Calculated properties

Be2Si2As3P [C2, #5], T/K = 300
functional: r2SCAN
frequency below which phonons contribute 50% of κL in 100 nm grains: 108 cm-1
frequency below which phonons contribute 90% of κL in 100 nm grains: 174 cm-1